Calculated properties

Compound & Space group & Functional & Result \\
\hline
CsKGeSe$_2$S & C2/m & r²SCAN+rVV10 & electrons per atom (filled shells, Ge 4p) 2.2; electrons per atom (filled shells, Se 4p) 4.9; band centre from the valence band top (filled shells, Se 4p) -1.02 eV; electrons per atom (filled shells, S 3p) 4.7; band centre from the valence band top (filled shells, S 3p) -2.43 eV \\
HT-TiPtGe & - & r2SCAN meta-GGA & electrons per atom (filled shells, Ti 3d) 2.9; band centre from the Fermi level (filled shells, Ti 3d) -1.95 eV; electrons per atom (filled shells, Pt 5d) 9.0; band centre from the Fermi level (filled shells, Pt 5d) -4.30 eV; electrons per atom (filled shells, Ge 4s) 1.4; band centre from the Fermi level (filled shells, Ge 4s) -9.91 eV \\
SrCuAl & P4/nmm & r2SCAN meta-GGA & electrons per atom (filled shells, Cu 3d) 9.8; band centre from the Fermi level (filled shells, Cu 3d) -3.30 eV; electrons per atom (filled shells, Al 3p) 2.7; band centre from the Fermi level (filled shells, Al 3p) -2.76 eV \\
TlGaZrBr$_6$ & P$\bar{3}$1c & r²SCAN+rVV10 & electrons per atom (filled shells, Zr 4d) 2.5; electrons per atom (filled shells, Br 4p) 5.3; band centre from the valence band top (filled shells, Br 4p) -2.49 eV \\
Ni$_3$(P$_2$O$_7$)$_2$ & P2$_1$/c & r²SCAN+U & electrons per atom (filled shells, Ni 3d) 8.1; band centre from the Fermi level (filled shells, Ni 3d) -3.23 eV; electrons per atom (filled shells, P 3p) 1.1; band centre from the Fermi level (filled shells, P 3p) -5.85 eV; electrons per atom (filled shells, O 2p) 5.0; band centre from the Fermi level (filled shells, O 2p) -3.54 eV \\
HfZrNi2Sn2 & Pm & r2SCAN meta-GGA & electrons per atom (filled shells, Hf 5d) 3.1; band centre from the valence band top (filled shells, Hf 5d) -2.08 eV; electrons per atom (filled shells, Zr 4d) 3.1; band centre from the valence band top (filled shells, Zr 4d) -1.95 eV; electrons per atom (filled shells, Ni 3d) 8.8; band centre from the valence band top (filled shells, Ni 3d) -2.04 eV \\
Ti$_4$Au$_2$CN & P$\bar{3}$m1 & r2SCAN meta-GGA & electrons per atom (filled shells, Ti 3d) 2.8; band centre from the Fermi level (filled shells, Ti 3d) -2.42 eV; electrons per atom (filled shells, Au 5d) 9.6; band centre from the Fermi level (filled shells, Au 5d) -4.78 eV; electrons per atom (filled shells, C 2p) 3.4; band centre from the Fermi level (filled shells, C 2p) -3.48 eV \\
La2CuAl & P21/m & r2SCAN meta-GGA & electrons per atom (filled shells, La 5d) 2.3; band centre from the Fermi level (filled shells, La 5d) -1.46 eV; electrons per atom (filled shells, La 4f) 0.1; band centre from the Fermi level (filled shells, La 4f) -1.26 eV; electrons per atom (filled shells, Cu 3d) 9.7; band centre from the Fermi level (filled shells, Cu 3d) -3.39 eV \\
La2Au5Al3 & Ibam & r2SCAN meta-GGA & electrons per atom (filled shells, Al 3p) 2.4; band centre from the Fermi level (filled shells, Al 3p) -3.11 eV \\
Sc2Pd9Pt & P4/mmm & r2SCAN meta-GGA & electrons per atom (filled shells, Sc 3d) 1.7; band centre from the Fermi level (filled shells, Sc 3d) -2.69 eV; electrons per atom (filled shells, Pd 4d) 9.3; band centre from the Fermi level (filled shells, Pd 4d) -2.71 eV; electrons per atom (filled shells, Pt 5d) 9.0; band centre from the Fermi level (filled shells, Pt 5d) -2.65 eV \\
U$_2$Pu$_3$O$_{10}$ & C2/m & r²SCAN+U & electrons per atom (filled shells, Pu 5f) 4.8; band centre from the valence band top (filled shells, Pu 5f) -2.61 eV; electrons per atom (filled shells, O 2p) 4.7; band centre from the valence band top (filled shells, O 2p) -4.26 eV \\
BaAg(CO$_3$)$_2$ & C2/c & r2SCAN meta-GGA & electrons per atom (filled shells, O 2p) 4.8; band centre from the valence band top (filled shells, O 2p) -3.40 eV \\